tetragonal Mo$_{3}$Al$_{5}$ in P4/mmm was studied in PET-OMAD-S (machine-learned potential), where its volume of the conventional unit cell equals 119.7 Å³ and its number of formula units Z equals 1.